Task: estimate the HSE06 result for TaLa2ON3 [#71].
Answer: calculated smallest valence-to-conduction band separation at the same k-point 1.26 eV, calculated band gap with SOC 1.21 eV and calculated minimum vertical band gap in the presence of SOC 1.21 eV

Task: estimate the r2SCAN+rVV10 result for RbTlSiS3 [C2/m].
Answer: Vzz at the Rb nucleus 2.66 ×10²¹ V/m², EFG asymmetry (Rb) 0.00, magnitude of the Rb quadrupole coupling constant 8.59 MHz, highest Rb NQR frequency 4.30 MHz, Vzz at the Tl nucleus -12.5 ×10²¹ V/m² and EFG asymmetry (Tl) 0.20

Q: What does HSE06 give for MgBaF4 [#36]?
A: The electronic dielectric constant is 2.17, the refraction index is 1.47, the birefringence Δn is 0.028, the R (below Eg) is 0.037 and the electronic contribution to the polarizability is 5.82 Å³ per formula unit.
Experimentally, it has a refractive index of 1.448 (single crystal, at 644.025 nm, least principal value, 295 K).

Task: estimate the r2SCAN result for the (103) surface of NbN [I41md] (ending in Nb over NbN, from the bulk band edges).
Answer: surface EA 3.95 eV

Q: What does r2SCAN with HSE06's shift give for amorphous Si53Ba38Y9 oxide (remark: a learned potential made the glass)?
A: The calculated E_Tauc is 6.150 eV and the refractive index n at λ = 633 nm is 1.675.

Q: What does r2SCAN+rVV10 give for Hg5TeS4 [#156] (remark: with most of the surface rearranged)?
A: The flatness of the equilibrium crystal shape is 1 and the area-averaged γ of the equilibrium crystal shape (ECS) is 0.277 J/m2.

Task: estimate the r2SCAN result for Zn6Au3Cu [#11].
Answer: density of electronic states at εF 0.23 per eV per atom

Q: What does r2SCAN+rVV10 give for InLa5Te8 [#82]?
A: The splitting of the top two valence bands is 0.74 eV.